DFT results

We ran r2SCAN+U+rVV10 on gamma-iron oxyhydroxide [No. 36] and found that its sliding barrier ΔE_slide is 20.10 meV/Å² and its sliding energy barrier (higher value if there are two interlayer gaps) is 20.10 meV/Å².